Simulation summary

Li5AlO4 (pentalithium aluminate) (space group No. 37), element: Li, temperature: 600, vacancies: 2 by PET-MAD corrected by r²SCAN, by classical dynamics (remark: an upper limit) => log10 of Li's tracer diffusion coefficient (or its upper limit) at 600 K with 2% of its sites empty, in dynamics under a potential corrected by DFT -6.61 cm²/s, log ionic conductivity of Li (or its upper limit) at 600 K with 2% of its sites empty -1.09 log₁₀ of S/cm